Calculated properties

At the r2SCAN + spin-orbit coupling level, electrons in RbCa2Ta3O10 in P4/mmm shows a maximum PF/τ at 600 K with a Seebeck coefficient of at least 100 μV/K in magnitude of 8.2 ×10¹⁰ W/(m K² s) and a maximum PF/τ at 900 K with a Seebeck coefficient of at least 100 μV/K in magnitude of 21 ×10¹⁰ W/(m K² s).
At the r2SCAN + spin-orbit coupling level, conduction electrons in silver hafnium fluoride (AgHfF₅) in Immm, No. 71 shows a peak τ-scaled power factor σS²/τ at room temperature of 3.3 ×10¹⁰ W/(m K² s), a peak τ-scaled power factor σS²/τ at 600 K of 9.2 ×10¹⁰ W/(m K² s) and a peak τ-scaled power factor σS²/τ at 900 K of 16 ×10¹⁰ W/(m K² s).
According to HSE06 + spin-orbit coupling, conduction electrons in barium lanthanum zinc sulfide (BaLa₂ZnS₅) in I4/mcm, No. 140 has a peak τ-scaled power factor σS²/τ at room temperature of 3.1 ×10¹⁰ W/(m K² s), a peak τ-scaled power factor σS²/τ at 600 K of 9.2 ×10¹⁰ W/(m K² s) and a peak τ-scaled power factor σS²/τ at 900 K of 16 ×10¹⁰ W/(m K² s).
At the r2SCAN + spin-orbit coupling level, electrons in Sn4Te3Se in Cmmm (remark: The undoped crystal's own electrons and holes change the coefficient by 10 μV/K or more up to 10¹⁹ per cm³ at 300 K, up to 10²⁰ at 600 K and up to 10²⁰ at 900 K, and the second set's often at heavier doping and lower temperature too. Those values, of which some even have their sign reversed, hang on the overlap, and on giving electrons and holes the same relaxation time. r2SCAN can close a real gap. HSE06 gives these bands no gap) shows a maximum PF/τ at 600 K with a Seebeck coefficient of at least 100 μV/K in magnitude of 53 ×10¹⁰ W/(m K² s).
According to HSE06 + spin-orbit coupling, holes in the valence band of platinum gold fluoride (PtAu₂F₆) in P2₁/c, No. 14 has a peak τ-scaled power factor σS²/τ at room temperature of 24 ×10¹⁰ W/(m K² s), a peak τ-scaled power factor σS²/τ at 600 K of 48 ×10¹⁰ W/(m K² s) and a peak τ-scaled power factor σS²/τ at 900 K of 62 ×10¹⁰ W/(m K² s).
According to HSE06 + spin-orbit coupling, conduction electrons in cesium gold tin sulfide (Cs₂Au₂SnS₄) in Fddd, No. 70 has a peak τ-scaled power factor σS²/τ at room temperature of 5.0 ×10¹⁰ W/(m K² s), a peak τ-scaled power factor σS²/τ at 600 K of 10 ×10¹⁰ W/(m K² s) and a peak τ-scaled power factor σS²/τ at 900 K of 15 ×10¹⁰ W/(m K² s).
According to HSE06 + spin-orbit coupling, conduction electrons in Zn₃GeF₈ in Cm, No. 8 has a peak τ-scaled power factor σS²/τ at room temperature of 12 ×10¹⁰ W/(m K² s), a peak τ-scaled power factor σS²/τ at 600 K of 24 ×10¹⁰ W/(m K² s) and a peak τ-scaled power factor σS²/τ at 900 K of 31 ×10¹⁰ W/(m K² s).
At the r2SCAN + spin-orbit coupling level, conduction electrons in β-CaAlF₅ shows a peak τ-scaled power factor σS²/τ at room temperature of 3.1 ×10¹⁰ W/(m K² s), a peak τ-scaled power factor σS²/τ at 600 K of 8.8 ×10¹⁰ W/(m K² s) and a peak τ-scaled power factor σS²/τ at 900 K of 17 ×10¹⁰ W/(m K² s).
At the r2SCAN + spin-orbit coupling level, electrons in KZn(CO3)F in P-6c2 shows a peak τ-scaled power factor σS²/τ at room temperature of 3.2 ×10¹⁰ W/(m K² s), a peak τ-scaled power factor σS²/τ at 600 K of 8.9 ×10¹⁰ W/(m K² s) and a peak τ-scaled power factor σS²/τ at 900 K of 16 ×10¹⁰ W/(m K² s).
According to r2SCAN + spin-orbit coupling, conduction electrons in In₂AsP in I-42d, No. 122 (remark: The undoped crystal's own electrons and holes change the coefficient by 10 μV/K or more up to 10¹⁸ per cm³ at 900 K, and the second set's often at heavier doping and lower temperature too. Those values hang on the gap, and on giving electrons and holes the same relaxation time. r2SCAN usually makes a gap too narrow. HSE06 gives these bands a gap of 0.88 eV) has a maximum PF/τ at 900 K with a Seebeck coefficient of at least 100 μV/K in magnitude of 4.2 ×10¹⁰ W/(m K² s).
According to HSE06 + spin-orbit coupling, holes in the valence band of Sc₂GeS₄ in Pnma, No. 62 has a peak τ-scaled power factor σS²/τ at room temperature of 3.4 ×10¹⁰ W/(m K² s) and a peak τ-scaled power factor σS²/τ at 600 K of 8.5 ×10¹⁰ W/(m K² s).
According to HSE06 + spin-orbit coupling, holes in LaCoAl4 in Pmma has a peak τ-scaled power factor σS²/τ at room temperature of 2.4 ×10¹⁰ W/(m K² s), a peak τ-scaled power factor σS²/τ at 600 K of 6.6 ×10¹⁰ W/(m K² s) and a peak τ-scaled power factor σS²/τ at 900 K of 9.3 ×10¹⁰ W/(m K² s).
At the HSE06 + spin-orbit coupling level, conduction electrons in monoclinic CsHSO₄ shows a peak τ-scaled power factor σS²/τ at 600 K of 8.1 ×10¹⁰ W/(m K² s) and a peak τ-scaled power factor σS²/τ at 900 K of 15 ×10¹⁰ W/(m K² s).
At the HSE06 + spin-orbit coupling level, holes in the valence band of hafnium zirconium oxide (Hf₃ZrO₈) in P-1, No. 2 shows a peak τ-scaled power factor σS²/τ at room temperature of 15 ×10¹⁰ W/(m K² s), a peak τ-scaled power factor σS²/τ at 600 K of 30 ×10¹⁰ W/(m K² s) and a peak τ-scaled power factor σS²/τ at 900 K of 41 ×10¹⁰ W/(m K² s).
At the HSE06 + spin-orbit coupling level, holes in the valence band of permingeatite (Cu₃SbSe₄) shows a peak τ-scaled power factor σS²/τ at room temperature of 10 ×10¹⁰ W/(m K² s), a peak τ-scaled power factor σS²/τ at 600 K of 33 ×10¹⁰ W/(m K² s) and a peak τ-scaled power factor σS²/τ at 900 K of 59 ×10¹⁰ W/(m K² s).
According to HSE06 + spin-orbit coupling, conduction electrons in Sc₂O₂(SeO₃) in P2₁/c, No. 14 has a peak τ-scaled power factor σS²/τ at room temperature of 5.9 ×10¹⁰ W/(m K² s), a peak τ-scaled power factor σS²/τ at 600 K of 11 ×10¹⁰ W/(m K² s) and a peak τ-scaled power factor σS²/τ at 900 K of 13 ×10¹⁰ W/(m K² s).
According to HSE06 + spin-orbit coupling, holes in the valence band of CuGaSeS in I2₁2₁2₁, No. 24 has a maximum PF/τ at room temperature with a Seebeck coefficient of at least 100 μV/K in magnitude of 12 ×10¹⁰ W/(m K² s).
At the r2SCAN + spin-orbit coupling level, holes in the valence band of magnesium tin fluoride (MgSnF₆) in R-3, No. 148 (remark: The holes are so heavy that they may hop rather than move in bands, which the calculation assumes) shows a peak τ-scaled power factor σS²/τ at room temperature of 17 ×10¹⁰ W/(m K² s), a peak τ-scaled power factor σS²/τ at 600 K of 18 ×10¹⁰ W/(m K² s) and a peak τ-scaled power factor σS²/τ at 900 K of 16 ×10¹⁰ W/(m K² s).
According to HSE06 + spin-orbit coupling, holes in the valence band of Y₂Ag₂TeSe₃ in Cm, No. 8 has a maximum PF/τ at room temperature with a Seebeck coefficient of at least 100 μV/K in magnitude of 2.5 ×10¹⁰ W/(m K² s) and a maximum PF/τ at 600 K with a Seebeck coefficient of at least 100 μV/K in magnitude of 7.1 ×10¹⁰ W/(m K² s).
According to r2SCAN + spin-orbit coupling, conduction electrons in strontium magnesium tantalum oxide (Sr₃MgTa₂O₉) in P-3m1, No. 164 has a peak τ-scaled power factor σS²/τ at room temperature of 8.4 ×10¹⁰ W/(m K² s), a peak τ-scaled power factor σS²/τ at 600 K of 28 ×10¹⁰ W/(m K² s) and a peak τ-scaled power factor σS²/τ at 900 K of 49 ×10¹⁰ W/(m K² s).
According to r2SCAN + spin-orbit coupling, holes in the valence band of strontium titanium oxide (SrTiO₃) in P2₁/m, No. 11 has a peak τ-scaled power factor σS²/τ at room temperature of 17 ×10¹⁰ W/(m K² s), a peak τ-scaled power factor σS²/τ at 600 K of 28 ×10¹⁰ W/(m K² s) and a peak τ-scaled power factor σS²/τ at 900 K of 29 ×10¹⁰ W/(m K² s).
At the HSE06 + spin-orbit coupling level, conduction electrons in thallium lead molybdenum oxide (Tl₂PbMo₂O₈) in R-3m, No. 166 shows a peak τ-scaled power factor σS²/τ at room temperature of 7.8 ×10¹⁰ W/(m K² s), a peak τ-scaled power factor σS²/τ at 600 K of 14 ×10¹⁰ W/(m K² s) and a peak τ-scaled power factor σS²/τ at 900 K of 18 ×10¹⁰ W/(m K² s).
According to r2SCAN + spin-orbit coupling, electrons in WC-type NbN in P-6m2 (remark: The undoped crystal's own electrons and holes change the coefficient by 10 μV/K or more up to 10²¹ per cm³ at 300 K, up to 10²¹ at 600 K and up to 10²¹ at 900 K, and the second set's often at heavier doping and lower temperature too. Those values, of which some even have their sign reversed, hang on the overlap, and on giving electrons and holes the same relaxation time. r2SCAN can close a real gap. HSE06 gives these bands no gap) has a peak τ-scaled power factor σS²/τ at room temperature of 1.4 ×10¹⁰ W/(m K² s), a peak τ-scaled power factor σS²/τ at 600 K of 2.9 ×10¹⁰ W/(m K² s) and a peak τ-scaled power factor σS²/τ at 900 K of 2.5 ×10¹⁰ W/(m K² s).
According to HSE06 + spin-orbit coupling, electrons in CsCOF3 in P21/c has a peak τ-scaled power factor σS²/τ at room temperature of 3.1 ×10¹⁰ W/(m K² s), a peak τ-scaled power factor σS²/τ at 600 K of 8.5 ×10¹⁰ W/(m K² s) and a peak τ-scaled power factor σS²/τ at 900 K of 16 ×10¹⁰ W/(m K² s).